First-principles data

At the r2SCAN level, MgRh3B in Imm2 shows an average Bader volume per Mg atom of 5.8 Å^3, an average Bader volume per Rh atom of 17.8 Å^3 and an average Bader volume per B atom of 6.8 Å^3.